Q: What does r2SCAN+rVV10 give for C7H8N2O3S (P-1)?
A: The cell volume V (42 atoms) is 395.2 Å³.

Q: What does r2SCAN+D3(BJ) give for TaSn<sub>3</sub>S<sub>4</sub>Te<sub>4</sub> (Pm, #6)?
A: The unit cell volume (12 atoms) is 358.9 Å³.

Task: estimate the r2SCAN+D4 result for TaNb8C3P5SBr (P3m1).
Answer: unit cell volume (Z = 1) 287.5 Å³

Q: What does r²SCAN give for Mg<sub>2</sub>Ga<sub>2</sub>Al<sub>3</sub> (Cmmm, #65)?
A: The unit cell volume (14 atoms) is 246.3 Å³ and the volume per atom is 17.59 Å³.

Q: What does PBEsol+D3 give for In3GaH12 (R-3m)?
A: The cell volume V (hexagonal axes) is 735.1 Å³ and the number of formula units Z is 3.

Task: estimate the SevenNet-0 (machine-learned potential) result for Ba2SbTaO6 (P4/mmm).
Answer: volume of the unit cell (10 atoms) 153.8 Å³

Q: What does r²SCAN give for In<sub>2</sub>IrO<sub>6</sub> (P321, #150)?
A: The cell volume V is 330.8 Å³ and the number of formula units Z is 3.

Task: estimate the PET-OMat-S (machine-learned potential) result for WMoRuCo<sub>5</sub> (Amm2, #38).
Answer: unit cell volume 192.4 Å³ and number of formula units Z 2